| Crystal | Space group | Theory | Remark | Result |
|---|---|---|---|---|
| CaAg5 | P6/mmm | GGA-PBEsol | - | wavenumber of the lowest-lying optical phonon at the Brillouin zone centre (negative if imaginary) 36.52 cm⁻¹; ab-plane electron-phonon resistivity at 300 K 7.761 micro-ohm cm; e-ph resistivity at 300 K (I ∥ c) 4.091 micro-ohm cm; λe-ph 0.257; electron mean free path at 300 K 18.53 nm |
| Sr2Zn4InGe3 | P-4m2 | r2SCAN meta-GGA | - | reflectance at 450 nm 54 %; reflectance at 550 nm 47 %; reflectance at 633 nm 49 %; reflectance at 650 nm 49 % |
| V2MoSe2S4 | P3m1 | r2SCAN+rVV10 | has imaginary modes; without LO-TO splitting | highest optical phonon frequency at Γ 435 cm⁻¹ |
| ordered Mg0.875Zn0.125SbF5 | P1 | r2SCAN meta-GGA | - | volume 13.7 Å³ per atom |